Calculated properties

When SrPdPtIn5 in Imm2 is calculated with DFT (r2SCAN), the formation energy is -0.6 eV per atom.

When RuRhP in F-43m is calculated with DFT (r2SCAN), the states at the Fermi level per eV per atom of its element (Ru 4d) is 1.58, the states at the Fermi level per eV per atom of its element (Rh 4d) is 0.76 and the states at the Fermi level per eV per atom of its element (P 3p) is 0.16.

We ran r2SCAN+rVV10 on FePt(100) [P4/mmm] deposited on Bi2Te2S(0001) [R-3m] (remark: this method failed a lab check: work of separation) and found that its work of separation is 1.57 J/m².

When monoclinic Ca3Sr2O5 in C2/m is calculated with DFT (r2SCAN), the volume is 15 Å³ per atom.

When PbCl2(100) [Pnma] deposited on Si(110) [Fd-3m], fit 4 is calculated with r2SCAN+rVV10, the work of separation is 1.03 J/m², the shortest distance across is 2.13 Å and the interface dipole is 0.257 eV.

When Pd4Zn3Al in I4/mmm is calculated with DFT (r2SCAN), the volume is 14 Å³ per atom.

When tetragonal Zn2Ni9Ge in P4/mmm is calculated with DFT (r2SCAN), the reflectance (450 nm) is 62 %, the reflectance (550 nm) is 67 %, the reflectance (633 nm) is 67 % and the reflectance (650 nm) is 68 %.

We ran DFT (r2SCAN) on Y3RhIr2Al2Sn in Amm2 and found that its field gradient Vzz (Rh) is -1.14 ×10²¹ V/m², its field gradient Vzz (Al) is 0.90 ×10²¹ V/m², its field gradient's asymmetry (Al) is 0.39, its quadrupole coupling size (Al) is 3.20 MHz and its highest NQR line (Al) is 0.933 MHz.

We ran r2SCAN+rVV10 on tetragonal AuAg3Sr2Sb4 in P-4m2 and found that its unscreened plasma energy of free electrons is 4.39 eV, its least unscreened plasma energy over polarisations is 1.72 eV, its lowest plasmon is 11.96 eV, its sunlight absorbed by an opaque piece is 48 %, its daylight through a 10 nm film is 30 % and its width of hyperbolic range is 0.64 eV.

We ran r2SCAN + SOC on Heusler Pd2YSb (remark: The undoped crystal's own electrons and holes change the coefficient by 10 μV/K or more up to 10²¹ per cm³ at 300 K, up to 10²¹ at 600 K and up to 10²¹ at 900 K, and the second set's often at heavier doping and lower temperature too. Those values, of which some even have their sign reversed, hang on the overlap, and on giving electrons and holes the same relaxation time. HSE06 gives these bands no gap) and found that its undoped Seebeck coefficient with scattering by density of states (300 K) is -14 μV/K, its undoped Seebeck coefficient with scattering by density of states (600 K) is -21 μV/K and its undoped Seebeck coefficient with scattering by density of states (900 K) is -25 μV/K.

When cubic Ga4Mg7Ba2Cs2F24 (100) in Fd-3m is calculated with DFT (r2SCAN) (remark: perhaps lowered by a distortion), the surface energy is 0.5 J/m².

We ran DFT (r2SCAN) on orthorhombic Zn2PdMgLa in Imm2 and found that its interband ε2 (3 eV) is 8.4 and its interband ε2 (5 eV) is 5.1.

We ran DFT (r2SCAN) on the (110) surface of Nb6RuPd in Pm-3 (ending in RuPd over 2 Nb) and found that its work function is 4.3 eV.

When Ce on Cd's site in Ag2CdSnSe2S2 in Fmm2 is calculated with r2SCAN+rVV10 with HSE06 band edges (remark: further charges may be stable), the unpaired electrons (charge +1) is 1.

We ran hybrid DFT (HSE06) on triclinic NbCaO4 in P-1 and found that its electronic permittivity is 3.53, its refractive index is 1.88, its birefringence is 0.207, its reflectance below the gap is 0.093 and its electronic polarisability is 9.25 Å³ per formula unit.

We ran r2SCAN+rVV10 on monoclinic ULiBr4 in C2/m and found that its electron mass (along b) is 0.78 m_e, its electron mass (at 6° from a) is 1.1 m_e and its electron mass (at 6° from the normal to the ab plane) is 14 m_e.